Simulation summary

When ScCoAl2 [Pnma] is calculated with r²SCAN, the heat of formation is -0.5 eV/atom.
When BaY5Ag6 [Cmmm] is calculated with r²SCAN, the volume per atom is 25 Å^3/atom.
When SnAl$_3$Pt$_4$La$_2$ [P$\bar{4}$m2] is calculated with r²SCAN, the shear modulus of elasticity is 28.1 GPa, the Young's modulus (Y) is 78.4 GPa, the Poisson's ratio is 0.39, the crystal density is 10.3 g/cm3, the modulus of hydrostatic compression is 123 GPa and the A^U is 1.6.
We ran GAM on a (010) slab of Ga$_5$ZnAg$_6$ [C2/m] (13.1 Å film) (remark: doubtful: it includes the strain energy of another functional's geometry) and found that its γ$_{surf}$ is 0.7 J/m2.
When MnNi$_2$Se$_6$ [C2/m] is calculated with r2SCAN+rVV10, the EFG tensor eigenvalue V$_{zz}$ for Ni is 0.75 ×10²¹ V/m², the electric field gradient asymmetry η at the nickel nucleus is 0.10, the unsigned quadrupole coupling constant (QCC) of Ni is 2.94 MHz, the highest zero-field quadrupole resonance frequency of the Ni nuclei is 1.47 MHz, the EFG tensor eigenvalue V$_{zz}$ for Mn is 0.96 ×10²¹ V/m² and the electric field gradient asymmetry η at the manganese nucleus is 0.47.
We ran PET-MAD-S 1.6 (machine-learned potential) on NbMo3 [Immm] and found that its G$_{Hill}$ is 82.65 GPa, its Young's modulus (Voigt–Reuss–Hill average) is 213.4 GPa, its Poisson's ratio (Voigt–Reuss–Hill average) is 0.291, its polycrystalline longitudinal sound velocity is 5.370 km s⁻¹, its transverse wave speed c$_T$ in a polycrystalline solid is 2.916 km s⁻¹ and its Debye temperature from elastic wave velocities is 382.3 K.
We ran r²SCAN on Ti$_4$As$_3$ [I$\bar{4}$3d] and found that its shear modulus of elasticity is 77.4 GPa, its Young's modulus (Y) is 196 GPa, its Poisson's ratio is 0.27, its crystal density is 6.15 g/cm3, its modulus of hydrostatic compression is 141 GPa and its A^U is 0.26.
We ran r2SCAN+U+rVV10 on NaAgMoBr6 [P-31c] and found that its number of 4d electrons per silver atom in filled states is 9.9, its Ag 4d-band center vs. VBM (occupied states) is -2.14 eV, its number of 4d electrons per molybdenum atom in filled states is 4.5, its Mo 4d-band center vs. VBM (occupied states) is -3.34 eV, its number of 4p electrons per bromine atom in filled states is 5.4 and its Br 4p-band center vs. VBM (occupied states) is -2.19 eV.